Computed values

## CaNb₂O₄ in Pbcm
r2SCAN+SOC results
undoped electrical conductivity over relaxation time along the a axis at 900 K: 0.00068 ×10¹⁸ per Ω m s
intrinsic σ/τ along b at 900 K: 0.00060 ×10¹⁸ per Ω m s
intrinsic electrical conductivity in the c direction divided by the relaxation time at 900 K: 0.00069 ×10¹⁸ per Ω m s